Simulation summary

[r²SCAN+rVV10] CeScI6 (#162): ab-plane effective electron mass = 11 m_0, me* along c = 9.1 m_0
[r²SCAN+rVV10] C20H40Ag2N2O6S8 (P-1): conduction-band effective mass at 13° from the a axis = 10 m_0, electron effective mass at 5° from [111] = 15 m_0